Calculated properties

With PBE, we obtain for Cd4Se3Te in P3m1 a unit cell volume of 251.1 Å³ and a number of formula units Z of 1.